DFT results

- La4GeBiS2 in P2/m: r2SCAN+rVV10 density of states at the Fermi level 0.31 per eV per atom
- HfGeSe3 in Pnma, #62: r2SCAN+rVV10 energy spacing of the two uppermost valence bands 0.00 eV
- rubidium indium oxide (RbInO) in C2/m, #12: r2SCAN+SOC spin-splitting energy ΔE (VB) 0.00 meV, linear spin-splitting coefficient for holes 0.00 eV Å, magnitude of the conduction-band spin splitting 0.00 meV, spin-splitting coefficient α for conduction electrons 0.00 eV Å
- indium gallium telluride (In3GaTe4) in P3m1, #156: PET-OMat-S+D3(BJ) (machine-learned potential) atomic volume 34 Å³/atom
- Sr2CuGe2Si in Fmmm, #69: DFT-r2SCAN G 48.5 GPa, E-modulus 115 GPa, Poisson's ratio 0.19, mass density 4.87 g/cm³, incompressibility K 59.2 GPa, universal anisotropic index 0.40
- calcium zinc oxide (CaZnO2) in Pna2_1, #33, nitrogen replacing oxygen (N_O), Wyckoff position 4a (0.1, 0.14, 0.45): DFT-HSE06 donor level (0/+1) above E_v 0.78 eV, donor level (0/+1) below E_c 3.07 eV, acceptor level (-1/0) above E_v 2.17 eV, acceptor level (-1/0) below E_c 1.67 eV
- Ba6Bi2SbP in P2_1/c, #14: r2SCAN+rVV10 m_h* (∥ b) 2.5 m₀, m_h* (14° from c*) 2.7 m₀, m_h* (14° from a) 3.6 m₀
- La3Si2O8F in C2/c: DFT-r2SCAN effective mass of electrons at an angle of 7° to the normal of the (100) plane 3.6 m₀, electron effective mass at 7° from the c axis 5.3 m₀, b-axis electron effective mass 9.9 m₀